DFT results

thallium tungsten oxide (Tl₂WO₆) [#150], (101̄0) surface plane by r²SCAN → surface formation energy 0.84 J/m^2
Ag₃FeC₆N₆ [#162] by r²SCAN → E_form 0.41 eV/atom
La-Ag-Au compound La₂AgAu [#11] by r²SCAN → Fermi-level density of states g(EF) in the presence of SOC 0.67 per eV per atom
titanium nitride (TiN) [#194], initialized in the P63/mmc phase by r²SCAN → electronic density of states near the Fermi level (within about 0.2 eV) 0.487 states/eV per atom, avg. Fermi velocity vF 4.871 10⁵ m/s, direction-averaged Drude plasma frequency 5.616 eV, free-carrier plasma energy in the ab plane 5.250 eV, Drude ħω_p (c-axis component) 6.284 eV, direction-averaged resistivity scaling figure of merit (ρ0λ) 8.610 10⁻¹⁶ Ω m² [observed: TiN (Fm-3m): plasma energy 7 eV]
In0.6875Ga0.3125As0.8125Sb0.1875/InAs0.875Sb0.125 on GaSb(001) by HSE06 + spin-orbit coupling → conduction band offset ΔEc (positive if lower in In₀.₆₈₇₅Ga₀.₃₁₂₅As₀.₈₁₂₅Sb₀.₁₈₇₅) -0.068 eV, valence band offset ΔEv (positive if lower in InAs₀.₈₇₅Sb₀.₁₂₅) 0.066 eV, calculated band gap of In₀.₆₈₇₅Ga₀.₃₁₂₅As₀.₈₁₂₅Sb₀.₁₈₇₅ 0.137 eV, calculated band gap of InAs₀.₈₇₅Sb₀.₁₂₅ 0.135 eV
tungsten iron boride (WFe₂B₂) [#127] by r²SCAN → energy gain of the FM state over the most stable alternative spin configuration -47 meV per magnetic atom
HfN (100) [Fm3̄m]/Tb (0001) [P6₃/mmc] interface by r2SCAN+rVV10 → ideal work of separation (W_sep) 2.45 J/m^2, shortest film–substrate distance 2.58 Å, contact potential -1.16 eV
La6N3S4Cl [Pnma] by HSE06 → calculated minimum direct energy gap 2.13 eV, calculated fundamental gap including spin–orbit effects 2.05 eV